Computed values

Calculations on B_Ge in type-II clathrate germanium (site 8a at 0.12 0.12 0.12) with r2SCAN with HSE06 band edges yield an E(0/−1) - E_VBM of 0.07 eV and an E_CBM - E(0/−1) of 1.34 eV. As measured, Ge (diamond, Fd-3m) has a defect level above the valence band of 0.01 eV (for B, acceptor). Calculations on V_Ba in Al₄Ba₆O₁₅Sc₂ (P2/c, monoclinic) (site 4g at 0.03 0.25 0.59) with r2SCAN with HSE06 band edges (remark: further charges may be stable) yield an E(0/−1) - E_VBM of 1.10 eV, an E_CBM - E(0/−1) of 4.27 eV, an E(−1/−2) - E_VBM of 1.29 eV and an E_CBM - E(−1/−2) of 4.08 eV. Calculations on Al_V in aluminum vanadate (P1̄, triclinic) (site 2i at 0.2 0.1 0.84) with r2SCAN with HSE06 band edges (remark: further charges may be stable) yield an E(+1/−1) - E_VBM of 1.40 eV, an E_CBM - E(+1/−1) of 3.31 eV, an E(−1/−2) - E_VBM of 2.55 eV and an E_CBM - E(−1/−2) of 2.16 eV. With r2SCAN with HSE06 band edges, we obtain for Cl on O's site in ZnWO4 (P2/c) (site 4g at 0.24 0.12 0.6) an E(+1/0) - E_VBM of 3.57 eV and an E(0/−1) - E_VBM of 3.58 eV. With HSE06 hybrid DFT, we obtain for F on O's site next to a vacancy of Sc in cubic Sc2O3 (Ia-3) (remark: the host may rearrange around F_O–v_Sc(+2); the host may rearrange around F_O–v_Sc(+1)) an E(+2/+1) - E_VBM of 0.66 eV and an E_CBM - E(+2/+1) of 5.04 eV. With HSE06 hybrid DFT, we obtain for F_O in scheelite calcium tungstate an E(+1/0) - E_VBM of 4.08 eV and an E_CBM - E(+1/0) of 1.61 eV. With r2SCAN with HSE06 band edges, we obtain for N_Ga in Ga₇InN₈ (Cm, monoclinic) (site 4b at 0.34 0.25 0.17) (remark: further charges may be stable) an E(+2/+1) - E_VBM of 0.98 eV, an E_CBM - E(+2/+1) of 1.71 eV, an E(+1/0) - E_VBM of 1.17 eV, an E_CBM - E(+1/0) of 1.52 eV, an E(0/−1) - E_VBM of 2.08 eV and an E_CBM - E(0/−1) of 0.61 eV. With r2SCAN+rVV10 with HSE06 band edges, we obtain for Mn on In's site in In3AlSb4 (I-42m) (site 4d at 0 0.5 0.25) (remark: further charges may be stable) an E(0/−1) - E_VBM of 0.14 eV and an E_CBM - E(0/−1) of 0.69 eV. With HSE06 hybrid DFT, we obtain for Nb_Ti in CuPSe₅Ti (P1̄, triclinic) (site 2i at 0.23 0.5 0.5) an E(+1/0) - E_VBM of 0.03 eV and an E_CBM - E(+1/0) of 0.90 eV. With HSE06 hybrid DFT, we obtain for Sn vacancy in Ba6SnNb4O18 (R-3m) (remark: further charges may be stable) an E(+2/+1) - E_VBM of 0.71 eV, an E_CBM - E(+2/+1) of 4.05 eV, an E(+1/−4) - E_VBM of 1.29 eV and an E_CBM - E(+1/−4) of 3.48 eV. Calculations on interstitial H in CdGeAsP (Cc) with HSE06 hybrid DFT yield an E(+1/0) - E_VBM of 1.03 eV and an E_CBM - E(+1/0) of 0.00 eV. With DD-RSH-CAM, we obtain for Snᵢ in In₄O₁₂Sn₃ (P1, triclinic) (remark: further charges may be stable) an E(+4/+3) - E_VBM of 3.62 eV, an E_CBM - E(+4/+3) of 0.14 eV, an E(+3/+2) - E_VBM of 3.68 eV, an E_CBM - E(+3/+2) of 0.08 eV, an E(+2/+1) - E_VBM of 3.72 eV and an E_CBM - E(+2/+1) of 0.04 eV. Calculations on Al_Mg in anti-La2O3-type Mg₃Sb₂ (site 2d at 1/3 2/3 0.37) with r2SCAN+rVV10 with HSE06 band edges yield an E(+1/0) - E_VBM of 0.62 eV and an E_CBM - E(+1/0) of 0.00 eV. Calculations on the C_O-Sr_Hf associate in monoclinic hafnium oxide with r2SCAN meta-GGA yield an E(−1/−2) - E_VBM of 2.87 eV, an E(−2/−3) - E_VBM of 3.08 eV and an E(−3/−4) - E_VBM of 3.47 eV. With DD-RSH-CAM, we obtain for P vacancy in CdSiAsP (Cc) (remark: further charges may be stable) an E(+3/+1) - E_VBM of 0.19 eV, an E_CBM - E(+3/+1) of 1.64 eV, an E(+1/0) - E_VBM of 0.62 eV, an E_CBM - E(+1/0) of 1.21 eV, an E(0/−1) - E_VBM of 0.65 eV and an E_CBM - E(0/−1) of 1.19 eV. With HSE06 hybrid DFT, we obtain for Be on Si's site next to Ti on Si's site in 4H-SiC (P63mc) an E(0/−1) - E_VBM of 0.43 eV, an E_CBM - E(0/−1) of 2.71 eV, an E(−1/−2) - E_VBM of 1.04 eV and an E_CBM - E(−1/−2) of 2.10 eV. With HSE06 hybrid DFT, we obtain for the F_O-V_Hf associate in hafnium silicate (I4₁/amd, tetragonal) (remark: the host may rearrange around F_O–v_Hf(+2); a lower state of F_O–v_Hf(+2) may be missing; the host may rearrange around F_O–v_Hf(+1)) an E(+2/+1) - E_VBM of 0.85 eV and an E_CBM - E(+2/+1) of 6.39 eV. Calculations on Al_Ti in pseudobrookite-type magnesium dititanate with HSE06 hybrid DFT yield an E(+2/+1) - E_VBM of 0.75 eV, an E_CBM - E(+2/+1) of 3.74 eV, an E(+1/−1) - E_VBM of 1.42 eV and an E_CBM - E(+1/−1) of 3.06 eV. With r2SCAN meta-GGA, we obtain for the Ti_Si-Hᵢ associate in beta-silicon nitride (remark: some electrons of Ti_Si–H_i(-3) may be the host's own) an E(−2/−3) - E_VBM of 4.78 eV. Calculations on S vacancy in Ag2ZnIn2S5 (Cm) (site 2a at 0.71 0 0.47) with r2SCAN with HSE06 band edges yield an E(+2/0) - E_VBM of 0.06 eV, an E_CBM - E(+2/0) of 1.18 eV, an E(0/−1) - E_VBM of 1.14 eV and an E_CBM - E(0/−1) of 0.10 eV. With DD-RSH-CAM, we obtain for V_Sb in Al₂Cs₃Sb₃ (P2₁/m, monoclinic) (site 2e at 0.68 0.25 0.27) (remark: further charges may be stable) an E(+3/+2) - E_VBM of 0.11 eV, an E_CBM - E(+3/+2) of 1.35 eV, an E(+2/+1) - E_VBM of 0.15 eV and an E_CBM - E(+2/+1) of 1.30 eV. With r2SCAN with HSE06 band edges, we obtain for N_Sb in GaPt₂SbZr₂ (I4̄2d, tetragonal) an E(−3/−4) - E_VBM of 1.35 eV and an E_CBM - E(−3/−4) of 0.05 eV. With r2SCAN meta-GGA, we obtain for V_O in amorphous Zn₂₀Sn₂₀O₆₀ (at.%) (mean over sites) (remark: the same calculation in HSE06 failed its lab check; a learned potential made the glass) an E(+2/+1) - E_VBM of 1.54 eV, an E(+1/0) - E_VBM of 1.13 eV and an E(+2/0) - E_VBM of 1.50 eV. With r2SCAN+rVV10 with HSE06 band edges, we obtain for N on S's site in Cd3SeS2 (Fdd2) (site 8a at 0 0 0.63) an E(0/−1) - E_VBM of 0.56 eV and an E_CBM - E(0/−1) of 1.33 eV. With HSE06 hybrid DFT, we obtain for Ni_Zn in Cd₂S₃Zn (Imm2, orthorhombic) an E(0/−1) - E_VBM of 2.31 eV and an E_CBM - E(0/−1) of 0.05 eV. Calculations on the W_In-V_Ga associate in IGZO (P2/m, monoclinic) (an ordered alloy) with HSE06 hybrid DFT (remark: W_In–v_Ga can rearrange into a lower defect) yield an E(+2/+1) - E_VBM of 0.66 eV and an E_CBM - E(+2/+1) of 2.32 eV. Calculations on Nd on Cd's site in Ag2CdSnSeS3 (Cm) with r2SCAN+rVV10 with HSE06 band edges (remark: 4f levels left out) yield an E(+1/0) - E_VBM of 1.11 eV and an E_CBM - E(+1/0) of 0.02 eV. With HSE06 hybrid DFT, we obtain for O_Bi in AgBiCa (P6₃mc, hexagonal) an E(0/−1) - E_VBM of 0.00 eV and an E_CBM - E(0/−1) of 0.13 eV. With DD-RSH-CAM, we obtain for Si_B in λ-praseodymium borate (remark: further charges may be stable; 4f levels left out) an E(+1/−1) - E_VBM of 4.97 eV and an E_CBM - E(+1/−1) of 3.06 eV. With HSE06 hybrid DFT, we obtain for the Ca_Al-V_O associate in α-alumina (R3̄c, rhombohedral) (remark: at or just beyond a band edge in HSE06) an E(−1/−2) - E_VBM of 8.13 eV and an E_CBM - E(−1/−2) of -0.02 eV. With HSE06 hybrid DFT, we obtain for Cl_O in O₈P₂SrZr (P1̄, triclinic) (site 2i at 0.31 0.9 0.58) an E(+1/−1) - E_VBM of 4.41 eV and an E_CBM - E(+1/−1) of 1.69 eV. Calculations on Se vacancy in BaLaAuTeSe2 (Cmcm) with r2SCAN+rVV10 with HSE06 band edges (remark: further charges may be stable) yield an E(+2/0) - E_VBM of 0.22 eV and an E_CBM - E(+2/0) of 1.54 eV.